Computed values

Crystal	Space group	Functional	r.m.s. amplitude of vibration of silver parallel to the a axis at 298 K [Å]	Ag rms displacement from equilibrium along b, ⟨u_b²⟩^(1/2), at 298 K [Å]	Square root of the c-axis mean-square displacement (MSD) of Ag at 298 K [Å]	r.m.s. amplitude of vibration of indium parallel to the a axis at 298 K [Å]	In rms displacement from equilibrium along b, ⟨u_b²⟩^(1/2), at 298 K [Å]	Square root of the c-axis mean-square displacement (MSD) of In at 298 K [Å]
monoclinic Ag1 F4 In1	P2₁/c, monoclinic	DFT (r2SCAN)	0.227	0.209	0.169	0.122	0.099	0.101